Computed values

Calculations on Sr2Pt3GaGe4 [P-4m2] with r2SCAN yield an energy width ΔE of the hyperbolic window of 0.00 eV and a mean imaginary dielectric constant ε₂ due to interband transitions at wavelengths of 800 to 2500 nm of 32.

With r2SCAN, we obtain for Sc3NS2 [P-3m1] an energy width ΔE of the hyperbolic window of 0.00 eV and a mean imaginary dielectric constant ε₂ due to interband transitions at wavelengths of 800 to 2500 nm of 18.

Calculations on SmTe3 [Cmcm] with r2SCAN+rVV10 yield an energy width ΔE of the hyperbolic window of 1.91 eV and a mean imaginary dielectric constant ε₂ due to interband transitions at wavelengths of 800 to 2500 nm of 17.

Calculations on ScMnNi [Imma] with r2SCAN yield an energy width ΔE of the hyperbolic window of 0.00 eV and a mean imaginary dielectric constant ε₂ due to interband transitions at wavelengths of 800 to 2500 nm of 41.

With r2SCAN, we obtain for ZnCu2MgSr [Imm2] an energy width ΔE of the hyperbolic window of 0.00 eV and a mean imaginary dielectric constant ε₂ due to interband transitions at wavelengths of 800 to 2500 nm of 40.

With r2SCAN, we obtain for Zr2AuO2 [I4/mmm] an energy width ΔE of the hyperbolic window of 0.00 eV and a mean imaginary dielectric constant ε₂ due to interband transitions at wavelengths of 800 to 2500 nm of 19.

With r2SCAN, we obtain for Al2CuIr [Cmme] an energy width ΔE of the hyperbolic window of 0.00 eV and a mean imaginary dielectric constant ε₂ due to interband transitions at wavelengths of 800 to 2500 nm of 6.8.

With r2SCAN, we obtain for InNi3Ca3 [Cmcm] an energy width ΔE of the hyperbolic window of 0.00 eV and a mean imaginary dielectric constant ε₂ due to interband transitions at wavelengths of 800 to 2500 nm of 32.

Calculations on In3Pd4MgBa2 [P-4m2] with r2SCAN yield an energy width ΔE of the hyperbolic window of 0.00 eV and a mean imaginary dielectric constant ε₂ due to interband transitions at wavelengths of 800 to 2500 nm of 32.

With r2SCAN, we obtain for Au2Cu3Ge [Cmmm] an energy width ΔE of the hyperbolic window of 0.00 eV and a mean imaginary dielectric constant ε₂ due to interband transitions at wavelengths of 800 to 2500 nm of 54.

Calculations on Zn3Tb [Pnma] with r2SCAN yield an energy width ΔE of the hyperbolic window of 0.00 eV and a mean imaginary dielectric constant ε₂ due to interband transitions at wavelengths of 800 to 2500 nm of 39.

Calculations on Cu2PdRhSc4 [R-3m] with r2SCAN yield an energy width ΔE of the hyperbolic window of 0.00 eV and a mean imaginary dielectric constant ε₂ due to interband transitions at wavelengths of 800 to 2500 nm of 20.